DFT results

Task: estimate the r²SCAN result for double perovskite NaLa2IrO6.
Answer: heat capacity Cv at 50 K 40 J/(mol K), heat capacity Cv at 100 K 94 J/(mol K), heat capacity Cv at 200 K 167 J/(mol K), heat capacity Cv at 298 K 202 J/(mol K), heat capacity Cv at 600 K 235 J/(mol K) and heat capacity Cv at 1000 K 244 J/(mol K)

Task: estimate the r²SCAN result for CuMn2GeS4 (I-42m).
Answer: heat capacity Cv at 50 K 57.6 J/(mol K), heat capacity Cv at 100 K 115.2 J/(mol K), heat capacity Cv at 200 K 168.0 J/(mol K), heat capacity Cv at 298 K 184.0 J/(mol K), heat capacity Cv at 600 K 195.2 J/(mol K) and heat capacity Cv at 1000 K 198.4 J/(mol K)

Q: What does r²SCAN give for rhombohedral Sc6SbO12 (R-3, No. 148)?
A: The heat capacity Cv at 50 K is 38 J/(mol K), the heat capacity Cv at 100 K is 133 J/(mol K), the heat capacity Cv at 200 K is 289 J/(mol K), the heat capacity Cv at 298 K is 367 J/(mol K), the heat capacity Cv at 600 K is 443 J/(mol K) and the heat capacity Cv at 1000 K is 462 J/(mol K).

Q: What does r²SCAN+rVV10 give for trigonal La2TeS2 (P-3m1, No. 164)?
A: The heat capacity Cv at 50 K is 46.5 J/(mol K), the heat capacity Cv at 100 K is 84.5 J/(mol K), the heat capacity Cv at 200 K is 111.0 J/(mol K), the heat capacity Cv at 298 K is 118.0 J/(mol K), the heat capacity Cv at 600 K is 123.0 J/(mol K) and the heat capacity Cv at 1000 K is 124.0 J/(mol K).